| Crystal | Symmetry | Theory | Result |
|---|---|---|---|
| Zr₈Co₂Zn | C2/m, monoclinic | r²SCAN | mean Bader atomic volume of zirconium 18.9 Å³; mean Bader atomic volume of cobalt 22.7 Å³; mean Bader atomic volume of zinc 24.9 Å³ |
| BaMgAuGa₂ | Imm2, orthorhombic | r²SCAN | wavelength of the dip in reflectivity 700 nm; dip reflectivity R_dip 51 % |